First-principles data

We ran r²SCAN on CaBi2S2F4 [No. 139] and found that its EFG Vzz (Ca) is 0.30 ×10²¹ V/m², its EFG asymmetry parameter η at the Ca site is 0.00, its magnitude of e²qQ/h at the Ca site is 0.295 MHz, its highest-frequency Ca NQR line is 0.063 MHz, its EFG Vzz (Bi) is 6.20 ×10²¹ V/m² and its EFG asymmetry parameter η at the Bi site is 0.00.
When a (100) slab of GaAl2AsSb2 [No. 119] (10.6 Å film) is calculated with HSE, the valence band maximum below the vacuum level is 5.14 eV.
We ran r²SCAN on Mg2HfTiPd4Cd2 [C2/m] and found that its calculated density is 8.84 g/cm³, its cohesive energy is 3.84 eV/atom and its electronic DOS g(EF) is 0.336 per eV per atom.
We ran r²SCAN on Ni4AuSe8 [F-43m] and found that its Ni 3d contribution to N(EF) in states per eV per Ni atom is 0.68, its Au 5d contribution to N(EF) in states per eV per Au atom is 0.21 and its Se 4p contribution to N(EF) in states per eV per Se atom is 0.59.
When CsSbClF3 [No. 121] is calculated with r²SCAN, the calculated Eg^dir is 4.13 eV and the calculated band gap including spin-orbit coupling is 3.96 eV.
We ran HSE06+BSE on SiGeS4 [No. 82] (-3% biaxial strain in the (100) plane, other dimensions held) and found that its binding energy of the lowest Q = 0 exciton is 0.458 eV, its lowest bright exciton energy is 3.428 eV and its refractive index at 589 nm including excitonic effects is 2.545.
We ran r²SCAN on Ag5ScF8 [No. 5] and found that its ΔEf is -2.02 eV/atom.
When Sr2Ni2Zn [No. 15] is calculated with r²SCAN, the interband part of Im ε(ω) at a photon energy of 0.5 eV is 65, the interband part of Im ε(ω) at a photon energy of 0.75 eV is 37, the interband part of Im ε(ω) at a photon energy of 1 eV is 27, the interband part of Im ε(ω) at a photon energy of 1.25 eV is 23, the interband part of Im ε(ω) at a photon energy of 1.5 eV is 19 and the interband part of Im ε(ω) at a photon energy of 2 eV is 13.